Computed values

At the PET-MAD-S 1.6 (machine-learned potential) level, monoclinic K<sub>2</sub>Na<sub>3</sub>H<sub>5</sub> (C2/m) shows an E<sub>f</sub> of -0.25 eV/atom.
According to r²SCAN+rVV10 with HSE06 band edges, copper(111)/lithium chloride (001) has an electron barrier height of 4.03 eV.